Calculated properties

HLE17 predicts that KReF$_6$ (Fm$\bar{3}$m) (remark: another spin order may be lower) has a magnetic moment of 2.0 μB per formula unit.

WC predicts that beta-USi2 (P6/mmm) (remark: other calculations of this phase find no net moment) has a magnetic moment of 1.48 μB per formula unit.

PBE predicts that RuNbO$_4$ (P2$_1$/c) has a magnetic moment of 0.32 μB/formula unit.

r2SCAN+rVV10 predicts that LiGa$_2$IBr$_6$ (P2$_1$) has a magnetic moment of 0.00 μB/formula unit.

r2SCAN+rVV10 predicts that In$_2$IBr (P4/mmm) has a total spin moment per formula unit of 0.00 μB.

r²SCAN gives Nb$_{36}$Ga$_{17}$C$_{18}$As (P$\bar{6}$m2) a total magnetic moment of 0.00 μB per formula unit.

PBEsol+SOC predicts that CaLa$_2$MnO$_6$ (R$\bar{3}$) (remark: other calculations of this phase find no net moment) has a total magnetic moment of 3.00 μB/formula unit.

r²SCAN gives LiCo2FeS4 (C2) a magnetic moment per formula unit of 0.00 μB.

r²SCAN gives Sc$_3$Pt$_2$In$_3$ (P$\bar{6}$2m) a magnetic moment of 0.00 μB/formula unit.

r²SCAN predicts that Mo$_3$Fe$_3$GaGe (Pm) (remark: another spin order may be lower) has a magnetic moment of 7.04 μB/formula unit.

r²SCAN predicts that TiCrC2 (P63/mmc) has a total magnetic moment per formula unit of 0.00 μB.

r²SCAN gives TiAl3-type TaGa$_3$ a magnetic moment of 0.00 μB per formula unit.

r2SCAN+U predicts that CoFe$_2$SiO$_6$ (R3) has a magnetic moment of 7.0 μB/formula unit.

HSE06 gives Cu$_2$GaMnSe$_4$ (Ama2) (remark: not the ground state) a magnetic moment of 4.78 μB/formula unit.

LDA gives cubic SrRuO3 (Pm-3m) (remark: not the ground state) a magnetic moment of 1.14 μB per formula unit.

r²SCAN gives Sr$_2$VTaO$_6$ (P4/mmm) (remark: another spin order may be lower) a magnetic moment per formula unit of 2.0 μB.

r2SCAN+U gives BiMg$_{30}$NiO$_{32}$ (Pmmm) a total spin moment of 1.00 μB/formula unit.

PBE gives LaMn$_2$Si$_2$ (I4/mmm) (remark: other calculations of this phase find no net moment) a total magnetic moment of 3.58 μB per formula unit.

r2SCAN+rVV10 gives CuZn$_2$AlTe$_4$ (I$\bar{4}$2m) a net magnetic moment of 0.00 μB per formula unit.

r2SCAN+rVV10 predicts that GaAs (P4$_2$/mnm) has a total spin moment per formula unit of 0.00 μB.

HSE06+D3 predicts that Ag$_2$ZnSiTe$_4$ (I$\bar{4}$) has a net moment of 0.00 μB/formula unit.

AM05 predicts that PbReF$_6$ (R$\bar{3}$m) (remark: another spin order may be lower) has a total magnetic moment per formula unit of 3.00 μB.

r²SCAN gives CuNi$_5$F$_{12}$ (Cmmm) (remark: another spin order may be lower) a magnetic moment per formula unit of 1.01 μB.

r2SCAN+rVV10 gives K$_2$AcUS$_4$ (P2/m) a net moment per formula unit of 3.00 μB.

rev-vdW-DF2 predicts that SbMnO3 (I4mm) has a total magnetic moment of 0.02 μB/formula unit.

r²SCAN gives Y3As2Se (Immm) a net magnetic moment of 0.00 μB per formula unit.

r²SCAN gives La$_3$MgRu$_9$Rh$_6$InAs$_{48}$ (R$\bar{3}$) a total magnetic moment of 0.00 μB/formula unit.

r2SCAN+U predicts that La$_2$NiPdO$_6$ (C2/m) has a magnetic moment of 0.00 μB/formula unit.

r2SCAN+rVV10 gives LuSeCl (Pmmn) a total magnetic moment of 0.00 μB/formula unit.

r²SCAN gives CsMn$_2$P$_2$ (I4/mmm) a net magnetic moment of 0.00 μB/formula unit.

optB88-vdW predicts that Ni2Ir (P-6m2) (remark: another spin order may be lower) has a net moment per formula unit of 0.77 μB.

PBEsol gives CaIr$_2$SiP (I4mm) a net magnetic moment of 0.00 μB per formula unit.